DFT results

1. quadruple perovskite TmCu3Fe4O12 in Im-3: r²SCAN+U (Vxx − Vyy)/Vzz at the Fe site 0.00, oxygen electric field gradient (Vzz) 8.27 ×10²¹ V/m², (Vxx − Vyy)/Vzz at the O site 0.93, magnitude of e²qQ/h at the O site 5.12 MHz, highest O NQR frequency 1.37 MHz
2. tetragonal Ta-Ru-Pt compound Ta2RuPt in I4/mmm, #139: r2SCAN (Vxx − Vyy)/Vzz at the Ta site 0.00, (Vxx − Vyy)/Vzz at the Ru site 0.00
3. trigonal sodium aluminum vanadium fluoride (NaAlVF6) in P-31c, #163: r²SCAN+U (Vxx − Vyy)/Vzz at the V site 0.00, magnitude of e²qQ/h at the V site 1.83 MHz, highest V NQR frequency 0.392 MHz, fluorine electric field gradient (Vzz) -6.07 ×10²¹ V/m², (Vxx − Vyy)/Vzz at the F site 0.82
4. rhombohedral Ba-Au-Zn compound Ba8Au3Zn in R-3m, #166: r²SCAN+rVV10 (Vxx − Vyy)/Vzz at the Zn site 0.00